* tetragonal ZrRh₂Li (P4/mmm), +3.6% shear strain between [110] and [001]: r2SCAN minimum optical phonon frequency ω_min at the Γ point (imaginary modes negative) 119.7 1/cm
* cubic PtAg₃ (Pm3̄m), at 8 GPa: LDA minimum optical phonon frequency ω_min at the Γ point (imaginary modes negative) 133.2 1/cm
* rhombohedral ZnAl₄As₄S (R3m), +2.4% biaxial strain in the (0001) plane: r2SCAN+D3(BJ)-ATM minimum optical phonon frequency ω_min at the Γ point (imaginary modes negative) 53.97 1/cm, mean high-frequency relative permittivity 7.753, n_avg (long-wavelength limit, mean over directions) 2.784
* CsLiSeO4 (F-43m): r2SCAN minimum optical phonon frequency ω_min at the Γ point (imaginary modes negative) -67.68 1/cm, mean high-frequency relative permittivity 2.322, n_avg (long-wavelength limit, mean over directions) 1.524, signed birefringence (n_ε − n_ω) 0.000
* rhombohedral CaScSe₂ (R3̄m): SevenNet-l3i5 (machine-learned potential) minimum optical phonon frequency ω_min at the Γ point (imaginary modes negative) 120.4 1/cm
* trigonal CaScAu₂Ga₂ (P3̄m1), at 2 GPa: PBEsol minimum optical phonon frequency ω_min at the Γ point (imaginary modes negative) 69.96 1/cm
* tetragonal CuIn₃As₂Se₂ (P4̄m2): PBEsol minimum optical phonon frequency ω_min at the Γ point (imaginary modes negative) 41.28 1/cm, orientation-averaged phonon thermal conductivity at 300 K 8.297 W/(m·K), lattice thermal conductivity κ_⊥ (normal to c) at 300 K 8.933 W/(m·K), lattice thermal conductivity κ_L along c at 300 K 7.026 W/(m·K), isotropic average of the lattice thermal conductivity tensor at 300 K in the absence of isotopic disorder 8.337 W/(m·K)
* FrCsAt2 (P4/mmm): PBEsol minimum optical phonon frequency ω_min at the Γ point (imaginary modes negative) 30.06 1/cm, mean high-frequency relative permittivity 3.969, n_avg (long-wavelength limit, mean over directions) 1.992, signed birefringence (n_ε − n_ω) 0.000
* rhombohedral Sb₂S₂Se (R3̄m): SevenNet-0+D3(BJ) (machine-learned potential) minimum optical phonon frequency ω_min at the Γ point (imaginary modes negative) 34.20 1/cm
* L10 NiFe (P4/mmm), +0.5% biaxial strain in the (110) plane: vdW-DF2 minimum optical phonon frequency ω_min at the Γ point (imaginary modes negative) 169.7 1/cm
* tetragonal VCr₂ (I4/mmm): MACE-MPA-0 (machine-learned potential) minimum optical phonon frequency ω_min at the Γ point (imaginary modes negative) 234.9 1/cm
* CuH4WNS4 (I-4): HSE06+D3(BJ) minimum optical phonon frequency ω_min at the Γ point (imaginary modes negative) -183.4 1/cm